Calculated properties

Formula & Space group & Case & Functional & Surface ionisation energy [eV] \\
\hline
PaTa2B3O12 & C2/c & (011) surface & r2SCAN meta-GGA & 7.13 \\